Simulation summary

SnSb4O12 (I4/mmm) was studied in r²SCAN, where its electron effective mass equals 0.33 m_0.

C<sub>14</sub>H<sub>24</sub>Cu<sub>2</sub>O<sub>18</sub> (P-1) was studied in r²SCAN+rVV10, where its electron effective mass equals 18.00 m_0.

C<sub>21</sub>H<sub>12</sub> (R3c) was studied in r²SCAN+rVV10, where its electron effective mass equals 4.00 m_0.

Within GGA-PBEsol, BaPb<sub>2</sub>Ta<sub>2</sub>O<sub>8</sub> (R3m) is found to have an electron effective mass of 0.98 m_0.

Cs<sub>4</sub>Mg<sub>2</sub>PbSn (Amm2) was studied in r²SCAN, where its electron effective mass equals 0.31 m_0.

Within r²SCAN, BaZnOSe (P3m1) is found to have an electron effective mass of 0.22 m_0.

Within r²SCAN, Hf<sub>2</sub>ZrNi<sub>4</sub>Bi<sub>2</sub>Sb<sub>2</sub> (I-42m) is found to have an electron effective mass of 0.84 m_0.

Within r²SCAN, pyrochlore Tb<sub>2</sub>Ti<sub>2</sub>O<sub>7</sub> is found to have an electron effective mass of 1.20 m_0.

Within r²SCAN+rVV10, C<sub>18</sub>H<sub>18</sub>Br<sub>2</sub>N<sub>2</sub> (P2<sub>1</sub>/c) is found to have an electron effective mass of 2.40 m_0.

Within r²SCAN+rVV10, TlLaTeSe (R3m) is found to have an electron effective mass of 1.10 m_0.

HgTc<sub>2</sub>O<sub>8</sub> (P-3m1) was studied in r²SCAN+rVV10, where its electron effective mass equals 3.30 m_0.

Within TASK, Li<sub>2</sub>SrPbAs<sub>2</sub> (P-3m1) is found to have an electron effective mass of 0.23 m_0.

Cs<sub>2</sub>Rb<sub>2</sub>AgAuP<sub>2</sub> (C2) (+3.6% shear strain between [010] and [100]) was studied in TASK, where its electron effective mass equals 0.51 m_0.

VSn2O6 (P42/mnm) was studied in r²SCAN (remark: not the ground state), where its electron effective mass equals 2.32 m_0.

Within r²SCAN+rVV10, Cu2MgSiTe3S (Cm) is found to have an electron effective mass of 0.40 m_0.

Cs2SeS2 (Cmc21) (-1% uniaxial strain along [001]) was studied in GGA-PBEsol, where its electron effective mass equals 0.57 m_0.

Within TASK, C6H4Te4 (P21/c) (remark: doubtful) is found to have an electron effective mass of 0.81 m_0.

SrAsH (R3m) was studied in rMGGAC, where its electron effective mass equals 0.39 m_0.

Within r²SCAN+rVV10, CsScP<sub>2</sub>Se<sub>4</sub>S<sub>3</sub> (C2) is found to have an electron effective mass of 0.66 m_0.

Within r²SCAN, Sr<sub>2</sub>MgNpO<sub>6</sub> (P2<sub>1</sub>/c) is found to have an electron effective mass of 30.00 m_0.

Within HSE06, 3R-TaS<sub>2</sub> is found to have an electron effective mass of 1.80 m_0.

BaSeCl (Immm) was studied in GGA-PBEsol, where its electron effective mass equals 0.33 m_0.

VAsO<sub>5</sub> (P4/nmm) was studied in r²SCAN, where its electron effective mass equals 3.06 m_0.

Within r²SCAN, BaCu<sub>2</sub>O<sub>3</sub> (Cmmm) is found to have an electron effective mass of 2.20 m_0.

FeGeF<sub>4</sub> (Pmn2<sub>1</sub>) was studied in r²SCAN+U, where its electron effective mass equals 1.20 m_0.

Within r²SCAN+rVV10, LiGaCl<sub>4</sub> (I-4) is found to have an electron effective mass of 0.68 m_0.

Within r²SCAN+rVV10, C<sub>23</sub>H<sub>14</sub>Br<sub>2</sub>O (P-1) is found to have an electron effective mass of 7.00 m_0.

Within r²SCAN+rVV10, MgCdSe2 (P3m1) is found to have an electron effective mass of 0.17 m_0.

CsCrH<sub>4</sub> (C2/m) was studied in r²SCAN, where its electron effective mass equals 1.40 m_0.

Mg3HgS4 (Cmmm) was studied in r²SCAN, where its electron effective mass equals 0.25 m_0.

Within mBJ, HfGeO<sub>4</sub> (Cmmm) is found to have an electron effective mass of 0.43 m_0.

Within r²SCAN, CaAu<sub>2</sub>F<sub>8</sub> (Pnnm) is found to have an electron effective mass of 6.10 m_0.